DFT results

Within r2SCAN, tetragonal Cd2SSe in P-4m2, #115 is found to have a net magnetization of 0.00 μ_B/atom.

orthorhombic Mo3V3W2 in Immm, #71 was studied in r2SCAN, where its volume-specific absorption cross-section σ_abs/V of a small sphere in H₂O (400–700 nm) equals 10 μm²/μm³ and its volume-specific absorption cross-section σ_abs/V of a small sphere in H₂O (700–1350 nm) equals 3.8 μm²/μm³.

An Ag-on-In antisite defect (AgIn) in monoclinic AgInSSe in Cc, #9 (at the allowed chemical potentials that minimize its formation energy) was studied in r2SCAN+rVV10 with HSE06 band edges (remark: further charges may be stable), where its formation energy at the VBM for charge state -1 equals 1.84 eV and its formation energy at the VBM for charge state -2 equals 2.92 eV.

rhombohedral N8Sc3Ti5 in R-3m, #166 (+1% [1-100] uniaxial strain) was studied in r2SCAN, where its lattice parameter a equals 6.159 Å, its lattice parameter c equals 15.01 Å, its density equals 4.944 g cm⁻³, its mean nearest-neighbour (NN) spacing equals 2.145 Å, its smallest first-neighbour distance of scandium equals 2.204 Å and its longest Sc–X distance (X = first-shell neighbor) equals 2.219 Å.